PET-MAD-S 1.6 (machine-learned potential) gives ferroelectric TaLiO$_3$ in R3c a unit-cell volume (hexagonal axes, Z = 6) of 314.2 Å³.
PBE predicts that hexagonal Ru$_2$B$_3$ in P6$_3$/mmc has a unit-cell volume of 94.42 Å³ and a number of atoms in the cell of 10.